Computed values

When ZrSnO4 (P212121) is calculated with DFT (r2SCAN), the mean distance from Sn to its 7 nearest neighbours is 2.144 Å.